Computed values

r2SCAN meta-GGA run on Ti3Ta2Co2 in C2/m, no. 12 finished: ΔH_f = -0.1 eV atom⁻¹
AM05 run on YNi2Zn4 in I4/mmm, no. 139 finished: ΔH_f = -0.3 eV atom⁻¹
r2SCAN meta-GGA run on SiO2 (silicon dioxide) in Cm, no. 8 finished: ΔH_f = -3.0 eV atom⁻¹; vs lab value: SiO2 (alpha quartz, P3121): formation enthalpy = -3.1471 eV/atom
r2SCAN meta-GGA run on HfBi in Cmcm finished: ΔH_f = -0.3 eV atom⁻¹
mBEEF run on TiNi2Pd in P4/mmm, no. 123 finished: ΔH_f = -0.5 eV atom⁻¹
r2SCAN meta-GGA run on YPd2Si in Pnma, no. 62 finished: ΔH_f = -1.0 eV atom⁻¹
r2SCAN meta-GGA run on Pr5Th3N8 in R-3m, no. 166 finished: ΔH_f = -1.7 eV atom⁻¹
r2SCAN meta-GGA run on LiBiSSe in R3m, no. 160 finished: ΔH_f = -0.8 eV atom⁻¹